With vdW-DF2, we obtain for cubic rubidium lead trichloride a hole mass (harmonic mean over directions) of 0.210 m_e. With DFT (LDA), we obtain for YScGaN₃ (P3m1) (-1.5% biaxial strain parallel to (0001)) a hole mass (harmonic mean over directions) of 0.593 m_e. With DFT (PBEsol), we obtain for CaCl2 (Fm-3m) a hole mass (harmonic mean over directions) of 0.900 m_e, a shear modulus (Hill average) of 14.90 GPa, a Young's modulus (Hill average) of 40.13 GPa, an elastic constant C11 of 95.14 GPa and an elastic constant C12 of 17.73 GPa. Calculations on NaNCO (R3m) (+0.5% biaxial strain parallel to (0001)) with DFT (PBEsol) yield a hole mass (harmonic mean over directions) of 2.463 m_e, an energy relative to the unstrained cell of -0.013 meV/atom and a mean in-plane stress, positive in tension of 0.190 GPa. When unstrained SiC (3C, F-43m) is measured, the hole mass is 0.45 m_e. Calculations on 3C-carborundum (F-43m) (+1% axial strain in the [110] direction) with revPBE+D3(BJ) yield a hole mass (harmonic mean over directions) of 0.501 m_e, an energy relative to the unstrained cell of 1.440 meV/atom and a uniaxial stress, positive in tension of 4.588 GPa. With r2SCAN+D4, we obtain for InAlPAs (Pmm2) a hole mass (harmonic mean over directions) of 0.230 m_e. Calculations on MgZn₂S₃ (P3m1) with PBEsol+D3 yield a hole mass (harmonic mean over directions) of 0.436 m_e. With GLLB-SC, we obtain for trilithium antimonide (Fm-3m) (ε = +1.6% along [110], all other strain components zero) a hole mass (harmonic mean over directions) of 0.314 m_e.